r2SCAN meta-GGA gives YFe5 (F-43m) a colour CIELAB (L*) of 82, a colour CIELAB (a*) of 2, a colour CIELAB (b*) of 2 and a colour CIELAB (C*) of 3.